CsLiZrF$_{6}$ (P312)
functional: HSE06
cell volume V (Z = 1): 171.0 Å³

W$_{3}$Ru (Fm$\bar{3}$m)
functional: OFR2
unit cell volume (Z = 4): 244.4 Å³